Ba2CaRuFe2O9 (P-3m1) by OFR2 (remark: another spin order may be lower) -> total magnetic moment 10.29 μB per formula unit
Ta5Ga3 (I4/mcm) by DFT (r2SCAN) -> net magnetic moment 0.00 μB/formula unit
tetragonal RbBi (P4/mmm, tetragonal) by vdW-DF-cx -> total magnetic moment 0.00 μB per formula unit
rhombohedral LaSn6Ru3IrTe6 (R-3, rhombohedral) by DFT (PBEsol) -> magnetic moment per formula unit 0.00 μB
tetragonal CsY10O10 (P4/nmm, tetragonal) by r²SCAN+rVV10 -> net moment 0.73 μB/formula unit
tetragonal Pd3FePt4 (P4/mmm, tetragonal) by OFR2 (remark: another spin order may be lower) -> net moment per formula unit 3.91 μB
tetragonal In4PbBi3 (P4mm, tetragonal) by r²SCAN+rVV10 -> magnetic moment 0.00 μB per formula unit
tetragonal K2RuCl4Br2 (I4/mmm, tetragonal) by DFT (r2SCAN) (remark: another spin order may be lower) -> magnetic moment 2.00 μB per formula unit